First-principles data

compound  symmetry  system  theory  result
tetragonal As5 Cu4 Zr2  I4/mmm  -  DFT-r2SCAN  imaginary part of the dielectric constant due to interband transitions at 0.5 eV 51; imaginary part of the dielectric constant due to interband transitions at 0.75 eV 47; imaginary part of the dielectric constant due to interband transitions at 1 eV 42; imaginary part of the dielectric constant due to interband transitions at 1.25 eV 31; imaginary part of the dielectric constant due to interband transitions at 1.5 eV 29; imaginary part of the dielectric constant due to interband transitions at 2 eV 20
cubic Nb15 Sn1  Pm-3m  -  DFT-r2SCAN  crystallographic density Dx 8.622 g/cm^3; average nearest-neighbor distance ⟨dNN⟩ 2.839 Å; length of lattice vector a 6.629 Å; average of the 14 shortest interatomic distances from the Sn site 3.097 Å
hexagonal Cu1 In3 Pd2 Sc3  P-62m  -  DFT-r2SCAN  absorption cross section per unit volume of a small sphere in water from 400 to 700 nm 17 μm²/μm³; absorption cross section per unit volume of a small sphere in water from 700 to 1350 nm 3.7 μm²/μm³
Al2CO  I-42d  neutral He interstitial, 32-atom cell  TASK  theoretical largest gap near EF 2.778 eV; theoretical energy gap between occupied and unoccupied states 2.778 eV